Calculated properties

crystal, symmetry, theory, result
SrBaSb, No. 139, PBEsol, cell volume V 454.6 Å³; number of atoms in the cell 12
C34H30N2NiO12, No. 2, r2SCAN+rVV10, cell volume V 755.2 Å³; number of atoms in the cell 79
AsBi4P, Cm, rVV10, cell volume V 387.5 Å³; number of atoms in the cell 12; volume per atom 32.29 Å³
Ta4MnNb5Ni2, No. 12, PET-OMat-S (machine-learned potential), cell volume V (24 atoms) 401.8 Å³
cubic zinc sulphide, -, PBE, cell volume V (8 atoms) 161.7 Å³
Cu7Zn4Ge, P-1, r2SCAN+rVV10, cell volume V 147.1 Å³; number of atoms in the cell 12
Zn2Mn3OsO8, No. 166, r²SCAN, "cell volume V (hexagonal axes, Z = 3) 467.0 Å³"
Ag2InSbSe4, F222, r²SCAN, cell volume V (32 atoms) 738.9 Å³
LaEuPd6Au4, No. 71, r²SCAN, cell volume V 465.9 Å³; number of formula units Z 2; volume per atom 19.41 Å³
FePtNi2, No. 47, PET-OMat-S (machine-learned potential), cell volume V 49.59 Å³; number of formula units Z 1
Ca4CrN4, No. 62, r²SCAN, cell volume V (36 atoms) 593.3 Å³
Ca2ZnGe, No. 225, PBEsol, cell volume V (16 atoms) 369.9 Å³
half-Heusler MnNiAs, -, r²SCAN, cell volume V (12 atoms) 176.3 Å³; volume per atom 14.69 Å³
YLa3O6, No. 148, MACE-MPA-0 (machine-learned potential), "cell volume V (hexagonal axes, Z = 3) 539.2 Å³"
CuPt-ordered InGaAs2, R3m, PBEsol, cell volume V (hexagonal axes) 305.5 Å³; number of formula units Z 3
NbS2, R-3m, rev-vdW-DF2, cell volume V (hexagonal axes) 175.6 Å³; number of formula units Z 3
Lu4ScN5, No. 87, r²SCAN, cell volume V 260.4 Å³; number of atoms in the cell 20; volume per atom 13.02 Å³
ScAs, F-43m, MACE-MPA-0 (machine-learned potential), cell volume V 233.1 Å³; number of atoms in the cell 8
Cs2Au, No. 140, r²SCAN, cell volume V (12 atoms) 660.0 Å³
SrCo3Ga2, P6/mmm, PBEsol, cell volume V 90.77 Å³; number of formula units Z 1; volume per atom 15.13 Å³
Ti5MoFe6, No. 71, PBEsol, cell volume V (Z = 2) 299.0 Å³
Cd3MgS4, No. 166, PBEsol, cell volume V (hexagonal axes) 460.4 Å³; number of formula units Z 3; volume per atom 19.18 Å³
InGa4AlN6, No. 8, LDA, cell volume V 277.7 Å³; number of formula units Z 2
K2NaAuO2, No. 72, r2SCAN+rVV10, cell volume V 428.2 Å³; number of atoms in the cell 24